DFT results

Na2MgGeO4 (Pc) by DFT-r2SCAN => electron effective mass m* 0.42 m_0
HAlTeO5 (C2/c) by DFT-PBEsol => electron effective mass m* 0.43 m_0
Li10SiP2Se12 (P4_2mc), ε = +1% along [100], all other strain components zero by DFT-r2SCAN => electron effective mass m* 0.49 m_0
Ba3GaO4F (I4/mcm) by DFT-r2SCAN => electron effective mass m* 0.90 m_0
tin monoxide (I4/m), -1.2% biaxial strain parallel to (100) by r²SCAN+rVV10 (remark: doubtful) => electron effective mass m* 0.56 m_0
MgHgZn2Te4 (magnesium mercury zinc telluride) (P-4m2) by PBEsol+D3 => electron effective mass m* 0.09 m_0
Al6Te2Se3S (P3m1), -1% biaxial strain parallel to (0001) by rev-vdW-DF2 => electron effective mass m* 0.41 m_0
Sr3Te2S (P-3m1) by r²SCAN+rVV10 => electron effective mass m* 0.38 m_0
InPbClI2 (Cmcm), freestanding sheet, layer number N = 1 by rVV10 => electron effective mass m* 0.49 m_0
Tl2B2Se7 (C2/c) by r²SCAN+rVV10 => electron effective mass m* 0.83 m_0
C11H9Br3Cu2N2O2 (P-1) by r²SCAN+rVV10 => electron effective mass m* 10.00 m_0
C5H5N5O2 (P-1) by r²SCAN+rVV10 => electron effective mass m* 11.00 m_0